RbNa<sub>2</sub>BO<sub>3</sub> (Pmmn, #59), nitrogen replacing oxygen (NO), 4f site at (0.54, 0.25, 0.66)
functional: r2SCAN with HSE06 band edges
remark: further charges may be stable
(0/-1) thermodynamic transition level above the valence band edge: 3.15 eV
(0/-1) thermodynamic transition level below the conduction band edge: 1.70 eV

baryte (barium sulphate), yttrium replacing barium (YBa)
functional: HSE06
(+1/-1) thermodynamic transition level above the valence band edge: 5.06 eV
(+1/-1) thermodynamic transition level below the conduction band edge: 3.06 eV
(-1/-3) thermodynamic transition level above the valence band edge: 5.99 eV
(-1/-3) thermodynamic transition level below the conduction band edge: 2.13 eV

gold sesquioxide (Fdd2, #43), nitrogen replacing oxygen (NO), crystallographic site 16b, atomic coordinates (0.02, 0.33, 0.13)
functional: r2SCAN with HSE06 band edges
(0/-1) thermodynamic transition level above the valence band edge: 1.94 eV
(0/-1) thermodynamic transition level below the conduction band edge: 0.58 eV

CdZn4Se5 (I-4m2), Se vacancy, site 4f at 0 0.5 0.06
functional: r2SCAN with HSE06 band edges
remark: further charges may be stable
(+2/0) thermodynamic transition level above the valence band edge: 0.87 eV
(+2/0) thermodynamic transition level below the conduction band edge: 1.24 eV

Ca<sub>4</sub>TiN<sub>4</sub> (P-1, #2), vacancy on the titanium sublattice (VTi)
functional: HSE06
(+4/+3) thermodynamic transition level above the valence band edge: 0.71 eV
(+4/+3) thermodynamic transition level below the conduction band edge: 1.78 eV
(-1/-2) thermodynamic transition level above the valence band edge: 1.84 eV
(-1/-2) thermodynamic transition level below the conduction band edge: 0.64 eV

Tc3Se4I (P21/c), Te on I's site
functional: HSE06
(0/-1) thermodynamic transition level above the valence band edge: 1.17 eV
(0/-1) thermodynamic transition level below the conduction band edge: 0.28 eV

lead tetraborate (Pmn2<sub>1</sub>, #31), beryllium replacing boron (BeB), crystallographic site 4b, atomic coordinates (0.25, 0.82, 0.97)
functional: r2SCAN with HSE06 band edges
remark: further charges may be stable
(0/-1) thermodynamic transition level above the valence band edge: 0.84 eV
(0/-1) thermodynamic transition level below the conduction band edge: 4.78 eV

CuPt-type InGaP<sub>2</sub>, hydrogen in an interstitial position (H<sub>i</sub>)
functional: HSE06
(+1/-1) thermodynamic transition level above the valence band edge: 1.20 eV
(+1/-1) thermodynamic transition level below the conduction band edge: 0.29 eV